First-principles data

Calculations on AlCo6Mg5 (Immm, no. 71) with r2SCAN+rVV10 yield a unit-cell volume (Z = 2) of 340.1 Å³ and a volume per atom of 14.17 Å³.

With r²SCAN, we obtain for AlZnNO (Pmc21, no. 26) a volume of the conventional unit cell (Z = 2) of 88.20 Å³ and a volume per atom of 11.03 Å³.

With r²SCAN, we obtain for Zn4CO (P21) a unit-cell volume of 657.1 Å³ and a number of formula units Z of 8.

With r²SCAN, we obtain for BaCu2(TeO3)2Cl2 (P21) a unit cell volume of 458.1 Å³ and a number of formula units Z of 2.

Calculations on Au3Ge (Pm-3m, no. 221) with r²SCAN yield a volume of the unit cell of 71.28 Å³ and a number of formula units Z of 1.

Calculations on Mn2O3 (Ia-3) with r2SCAN+U yield a unit cell volume (80 atoms) of 847.2 Å³.

With r²SCAN, we obtain for InFe2Sc6 (Immm, no. 71) a unit cell volume of 756.7 Å³ and a number of atoms in the cell of 36.

Calculations on SrLa2HfO6 (R-3) with GGA-PBEsol yield a unit cell volume (hexagonal axes, Z = 3) of 467.5 Å³ and a volume per atom of 15.58 Å³.

With r²SCAN, we obtain for SnGa3Co4 (R-3m, no. 166) a volume of the unit cell (hexagonal axes) of 302.2 Å³ and a number of formula units Z of 3.

With r2SCAN+rVV10, we obtain for Mo2HgTe4 (R-3m, no. 166) a unit cell volume (hexagonal axes) of 555.4 Å³ and a number of formula units Z of 3.

Calculations on B1 indium nitride with GGA-PBEsol yield a unit cell volume (Z = 4) of 100.6 Å³ and a volume per atom of 12.57 Å³.

Calculations on eta-InCu2 (P63/mmc, no. 194) with rev-vdW-DF2 yield a unit cell volume of 91.21 Å³ and a number of formula units Z of 2.

With revPBE+D3, we obtain for Rh3Hf (Pm-3m, no. 221) a volume of the unit cell (Z = 1) of 58.96 Å³ and a volume per atom of 14.74 Å³.

Calculations on C3H3BrN2S3 (P21/m, no. 11) with PET-OMat-S+D3(BJ) (machine-learned potential) yield a unit cell volume of 387.3 Å³, a number of formula units Z of 2 and a volume per atom of 16.14 Å³.

Calculations on HgAs2 (Pna21, no. 33) with MACE-MPA-0 (machine-learned potential) yield a unit-cell volume (12 atoms) of 346.6 Å³.

Calculations on CuYBaS3 (Cmcm, no. 63) with GGA-PBEsol yield a unit cell volume (Z = 4) of 531.6 Å³.

With r²SCAN, we obtain for Ni13Ca3Sr (R3m, no. 160) a unit cell volume (hexagonal axes) of 752.8 Å³ and a number of atoms in the cell of 51.

With r2SCAN+rVV10, we obtain for GaSrLiN2 (P2/m, no. 10) a conventional cell volume of 128.2 Å³ and a number of atoms in the cell of 10.

Calculations on InBa2Si3 (Cm, no. 8) with GGA-PBEsol yield a unit cell volume (Z = 2) of 320.6 Å³.

With r²SCAN, we obtain for W3VC2N2 (P3m1, no. 156) a cell volume of 79.45 Å³ and a number of atoms in the cell of 8.

Calculations on B-type scandium oxide with HSE yield a conventional cell volume of 331.0 Å³, a number of atoms in the cell of 30 and a volume per atom of 11.03 Å³.

With GGA-PBEsol, we obtain for thallium(I) telluride (Tl2Te) (P-3m1, no. 164) (remark: doubtful: it relaxed to a cell whose proportions differ from the given one's by over 8%) a unit cell volume of 101.0 Å³, a number of atoms in the cell of 3 and a volume per atom of 33.67 Å³.

With LDA, we obtain for ZnCdSSe (P3m1, no. 156) a cell volume of 183.7 Å³ and a number of formula units Z of 2.

Calculations on ZnAlPSe (R3m) with GGA-PBEsol yield a unit cell volume (hexagonal axes, Z = 3) of 255.2 Å³.